DFT results

1. MoGdO4Br (space group P-1, no. 2): r2SCAN elastic constant (C24) 4.0 GPa, elastic constant (C25) -0.6 GPa, elastic constant (C26) -0.4 GPa, elastic constant (C34) 9.0 GPa, elastic constant (C35) 4.7 GPa, elastic constant (C36) -5.4 GPa
2. Ba7Nb3O15 (space group P1): r2SCAN elastic constant (C44) 25.4 GPa, elastic constant (C55) 26.0 GPa, elastic constant (C66) 18.1 GPa, elastic constant (C14) 2.4 GPa, elastic constant (C15) -7.3 GPa, elastic constant (C16) -0.2 GPa